Simulation summary

Task: estimate the DFT-r2SCAN result for ZnMgSe₂ (R3m, no. 160).
Answer: unit cell volume (hexagonal axes) 293.2 Å³, number of formula units Z 3 and volume per atom 24.43 Å³

Task: estimate the PET-MAD-S 1.6 (machine-learned potential) result for Cd₄Au₅ (I4/mmm, no. 139).
Answer: unit cell volume (18 atoms) 338.9 Å³